According to r2SCAN, Ag1 Ga2 Zn6 (Immm, #71) has a conventional cell volume of 294.7 Å³ and a number of formula units Z of 2.
At the r2SCAN level, Al3 Co2 (P3̄m1, #164) shows a volume of the unit cell (Z = 1) of 66.76 Å³.